r2SCAN meta-GGA gives GaTi4C3 [P6_3/mmc, No. 194] a volume of the conventional unit cell of 190.4 Å³ and a number of atoms in the cell of 16.

PET-OMAD-S (machine-learned potential) gives Al2InSb2As [Imm2, No. 44] a cell volume (Z = 2) of 344.0 Å³.